Computed values

At the PBEsol level, Co₄AsP₃S₄ [Cm, #8] shows an energy of mixing ΔE_mix (reference states: CoPS and CoAsS, both in space group Pmn21) of 7.446 meV/atom.
At the r2SCAN+U level, Cs₂CoU₃O₁₂ [R3̄m, #166] shows a size of the spin moment per cobalt atom with spin-orbit interaction included of 1.05 μB.
According to r2SCAN, Ag₂WO₄ [Pnnm, #58] has a me* (DOS) of 3.2 m₀, a CB effective density of states at room temperature of 1.5e+20 cm^-3, an energy separation between the two lowest conduction bands of 0.00 eV, a hole effective mass mp* of 8.4 m₀, a hole DOS mass mdh of 7.3 m₀ and a hole effective density of states (Nv) at room temperature of 5e+20 cm^-3.
According to r2SCAN with HSE06 band edges, the C_N defect in β-Li₃BN₂ (site 4e at 0.07 0.56 0.78) has a zero-phonon transition energy for electron capture by the q = 0 defect of 2.90 eV, a structural relaxation energy after a defect of charge 0 captures an electron of 0.73 eV, a mean energy of the phonons coupled to electron capture by a center of charge 0 of 92 meV, a S (Huang–Rhys, lower bound) for e⁻ capture at q = 0 of 7.8 and an emission maximum assuming radiative electron capture by a center of charge 0 of 2.17 eV.
At the r2SCAN level, BeCu₂SnSeS₃ [P1, #1] shows a frequency of the lowest Γ-point optical mode (negative values denote imaginary frequencies) of 74.77 cm^-1.
At the r2SCAN level, Sr2ScRuO6 [Fm-3m] (remark: has imaginary modes) shows a min. phonon freq. (imag. as negative) of -123 cm^-1 and a max. phonon frequency of 836 cm^-1.
According to r2SCAN shifted to the HSE06 gap, NaHgF4 [C2/m] has a static refractive index n(0) of 1.78, an ε∞ of 3.19, an index of refraction at 589 nm of 1.98, a Δn (long-wavelength limit) of 0.476, a refractive-index anisotropy at 589 nm of 0.751 and a threshold energy for direct absorption of 1 per micrometer of 2.32 eV.
According to HISS, PtGaGe [F4̄3m, #216] has a frequency of the lowest Γ-point optical mode (negative values denote imaginary frequencies) of 161.4 cm^-1.
According to r2SCAN + SOC, p-type conduction in LiGaW₂O₈ [P2/c, #13] (remark: The holes are so heavy that they may hop rather than move in bands, which the calculation assumes) has a Seebeck coefficient (1e+18 cm⁻³ doping, 900 K) of 870 μV/K, a Seebeck coefficient (1e+19 cm⁻³ doping, 900 K) of 672 μV/K, a Seebeck coefficient (1e+20 cm⁻³ doping, 900 K) of 474 μV/K and a Seebeck coefficient (1e+21 cm⁻³ doping, 900 K) of 274 μV/K.
According to r2SCAN, Na6Po2O [P-3m1] has a mh* (ab plane) of 1.1 m₀ and a hole eff. mass (c direction) of 1.2 m₀.
At the r2SCAN with HSE06 band edges level, interstitial Ti in zinc-blende CdS [F-43m] (remark: further charges may be stable) shows a (3+/4+) level relative to the valence band maximum of 0.56 eV and a (3+/4+) level's depth below the conduction band minimum of 1.55 eV.
At the r2SCAN+rVV10 level, ScHfTe₄ [P2/m, #10] shows an interband imaginary permittivity ε″ at 3 eV of 5.3 and an interband imaginary permittivity ε″ at 5 eV of 7.7.